CsNa2Li4B7O14 [P-1] by r²SCAN shifted to the HSE06 gap → refractive index at long wavelengths 1.55, electronic permittivity 2.42, refractive index at 589 nm 1.57, birefringence at long wavelengths 0.021, birefringence at 589 nm 0.022, Abbe number 77
molybdenum disulphide (MoS2), migration of the Si interstitial, bulk 2H, charge state +2 by CCSD(T) embedded in RPA+ (remark: The program warned of gap_may_close; this method missed its lab check) → migration barrier (within the (0 0 1) plane) 1.26 eV
K2SnCl4·H2O [Pnma] by DFT-HSE06 → computed band gap 4.7 eV
LiGdO2 [Pnma] by DFT-HSE06 → computed least direct gap 5.98 eV, computed band gap with spin-orbit coupling 5.93 eV
YSb3Se6 [P21/m] by r²SCAN+rVV10 → electron density of states mass 0.60 m_e, effective density of conduction states at 300 K 1.2e+19 per cm³, distance to the next conduction band 0.42 eV, hole mass 1.1 m_e, hole density of states mass 1.7 m_e, effective density of valence states at 300 K 5.5e+19 per cm³
TaFe4Au [F-43m] by DFT-PBEsol → net magnetic moment 1.0 μB per atom
Cd2(SO4)(OH)2 [C2/c], substitutional vanadium impurity at the Cd site by r²SCAN with HSE06 band edges → transition level above valence band (+2/+1) 1.24 eV, transition level below conduction band (+2/+1) 3.33 eV, transition level above valence band (+1/0) 3.43 eV, transition level below conduction band (+1/0) 1.15 eV
lanthanum pentaphosphate (LaP5O14) [P21/c] by DFT-r2SCAN → rms displacement along one axis at 298 K (La) 0.076 Å, rms displacement along one axis at 298 K (P) 0.083 Å, rms displacement along one axis at 298 K (O) 0.120 Å
Na2NdHoO4 [I-4m2] by DFT-r2SCAN (remark: 4f levels left out) → energy above hull 12 meV/atom, density 6.07 g/cm³
NiPt [P-1] by DFT-r2SCAN → elastic constant (C24) -3.7 GPa, elastic constant (C25) 22.2 GPa, elastic constant (C26) 6.6 GPa, elastic constant (C34) -0.5 GPa, elastic constant (C35) -11.8 GPa, elastic constant (C36) 11.3 GPa
Y4SbAsSe2 [P2/m], neutral As-on-Se antisite (site 1 of 2), 32-atom cell, from the pure elements by r²SCAN+SOC (remark: doubtful: it includes the strain energy of another functional's geometry) → formation energy 0.4 eV
perovskite sodium magnesium fluoride [Pnma], (100)-oriented surface, top layer 2 F, then Na by DFT-r2SCAN → outer atoms move out from slab middle (F) -0.19 Å
Ir4Sn7Ge [P-43m], (110)-oriented surface by DFT-r2SCAN → surface energy 1.0 J/m²
IrIn [C2/m] by DFT-r2SCAN → mean Bader basin volume (Ir) 20.1 Å³, mean Bader basin volume (In) 16.3 Å³
MoTeS [R3m], at 600 K by r²SCAN+rVV10 → median speed (heat carriers along the best direction) 2.2 km/s, median lifetime (heat carriers along the best direction) 16 ps
K3In3RuO8 [R-3m] by DFT-r2SCAN → other spins edge below the valence band top 0.65 eV, other spins edge above the conduction band bottom 1.11 eV
La2MgHfO6 [P21/c], electrons by r²SCAN + SOC → Seebeck coefficient at 600 K (doping 1e+18 per cm³) -776 μV/K, Seebeck coefficient at 600 K (doping 1e+19 per cm³) -577 μV/K, Seebeck coefficient at 600 K (doping 1e+20 per cm³) -379 μV/K, Seebeck coefficient at 600 K (doping 1e+21 per cm³) -180 μV/K
tetragonal Sn(101)/α-B6O(10-11) by r²SCAN+rVV10 → shortest distance across 2.25 Å, interface dipole -1.39 eV
Y2AgIn [Fm-3m] by DFT-r2SCAN → elastic constant (C11) 101 GPa, elastic constant (C12) 51.7 GPa, elastic constant (C44) 40.2 GPa
Li2SrGeS4 [I-42m], substitutional Co impurity at the Li site (CoLi), in the growth that favours it most by r²SCAN with HSE06 band edges → formation energy with Fermi level at valence band top (charge +2) -1.18 eV, formation energy with Fermi level at valence band top (charge +1) -1.14 eV, formation energy with Fermi level at valence band top (charge 0) 0.70 eV, formation energy with Fermi level at valence band top (charge -1) 4.46 eV, formation energy with Fermi level at valence band top (charge -2) 7.40 eV
Y4N2S3 [C2/m], at 600 K by DFT-r2SCAN → cubic forces at classical thermal displacements percent of harmonic 20, four phonon percent of heat carrying phonons scattering 11, tunnelling percent of conductivity 5
Mg6Sn2Ge [P-3m1] by DFT-r2SCAN (remark: without LO-TO splitting) → highest zone-center phonon frequency 274 cm⁻¹
Nd3Ni2Sn7 [Cmmm] by DFT-r2SCAN → unscreened plasma energy of free electrons 3.44 eV, least unscreened plasma energy over polarisations 2.68 eV, lowest plasmon 13.74 eV, plasmonic quality −ε1/ε2 at 633 nm 0.20, sunlight absorbed by an opaque piece 38 %, daylight through a 10 nm film 22 %
CuNiO2 [P63/mmc] by DFT-HSE06 → computed gap of one spin 4.28 eV
Sr2NdBiO6 [P21/c] by DFT-r2SCAN → rms displacement along one axis at 298 K (Sr) 0.092 Å, rms displacement along one axis at 298 K (Nd) 0.070 Å, rms displacement along one axis at 298 K (Bi) 0.058 Å, rms displacement along one axis at 298 K (O) 0.100 Å
Ag/InP(100) stack by DFT-r2SCAN → interface energy 0.76 J/m²
NdNiSn [Pnma] by DFT-r2SCAN → elastic constant (C11) 135 GPa, elastic constant (C12) 42.5 GPa, elastic constant (C13) 69.1 GPa, elastic constant (C22) 140 GPa, elastic constant (C23) 82.3 GPa, elastic constant (C33) 99.4 GPa
Sc3SnB [Pm-3m] by DFT-r2SCAN → wavelength (dip in reflectance) 570 nm, reflectance (dip in reflectance) 45 %
NiCrV4O12 [P1] by r²SCAN+U → magnetisation 0.10 T
E-phase TiNiSi by DFT-r2SCAN (remark: metallic, and in good metals electrons carry most of the heat) → bulk over shear modulus 1.63, longitudinal sound speed 7.68 km/s, transverse sound speed 4.47 km/s, mean sound speed 4.96 km/s, Debye temperature 628 K, minimum lattice thermal conductivity 1.7 W/(m K)
tricobalt tetroxide (Co3O4) [Fd-3m] by r²SCAN+U shifted to the HSE06 gap → refractive index at long wavelengths 2.41, electronic permittivity 5.79, refractive index at 589 nm 2.55, Abbe number 12, onset of direct absorption at 1 per μm 3.47 eV, computed onset above band gap 0.07 eV
Sr2Zn3Ga4Pb [P-4m2], +1.6% uniaxial strain along [110] by MS2 → density of states within about 0.2 eV of the Fermi level 0.333 states/eV per atom